First-principles data

TiMgLi2O4 [I-4m2, tetragonal] by r²SCAN+D3(BJ)-ATM → conventional cell volume (Z = 2) 140.1 Å³
PtAuPb2 [P-3m1] by MS2 → conventional cell volume (4 atoms) 92.06 Å³
SnGaBa2Se5 [Cmc2_1, orthorhombic] by r²SCAN+rVV10 → conventional cell volume (Z = 4) 1035 Å³
CuRh2Si [Immm, orthorhombic] by DFT-PBEsol → conventional cell volume (Z = 2) 98.75 Å³, volume per atom 12.34 Å³
Zn2NaKSb2 [P-3m1, trigonal] by DFT (LDA) → conventional cell volume 156.6 Å³, number of formula units Z 1, volume per atom 26.10 Å³
GeSb2Te4 [I-4m2, tetragonal] by DFT-PBE → conventional cell volume 453.5 Å³, number of formula units Z 2
CoSc2Mg2 [I4/mmm, tetragonal] by BEEF-vdW → conventional cell volume 201.0 Å³, number of atoms in the cell 10, volume per atom 20.10 Å³
ZnSnTe2 [P-4m2, tetragonal] by DFT-PBEsol → conventional cell volume 140.5 Å³, number of formula units Z 1
GaIn4As3Sb2 [R3m, rhombohedral] by N12 → conventional cell volume (hexagonal axes) 889.6 Å³, number of atoms in the cell 30, volume per atom 29.65 Å³
Ga4Mo3Ti3 [Amm2, orthorhombic] by DFT-PBEsol → conventional cell volume 304.1 Å³, number of formula units Z 2, volume per atom 15.20 Å³
Ru3WO8 [Cmmm, orthorhombic] by DFT-PBE → conventional cell volume 262.1 Å³, number of atoms in the cell 24
hexagonal K3Sb by r²SCAN+rVV10 → conventional cell volume (8 atoms) 336.2 Å³, volume per atom 42.02 Å³
Ag4Li [Immm, orthorhombic] by r²SCAN+rVV10 → conventional cell volume 164.7 Å³, number of formula units Z 2, volume per atom 16.47 Å³
GaAgSeTe [Cm, monoclinic] by DFT-PBEsol → conventional cell volume 176.8 Å³, number of formula units Z 2
HfTi2BaO6 [R3, rhombohedral] by DFT-PBE (remark: doubtful) → conventional cell volume (hexagonal axes) 385.2 Å³, number of atoms in the cell 30, volume per atom 12.84 Å³
GaLaO3 [P6_3/mmc, hexagonal] by DFT-r2SCAN → conventional cell volume 141.7 Å³, number of atoms in the cell 10, volume per atom 14.17 Å³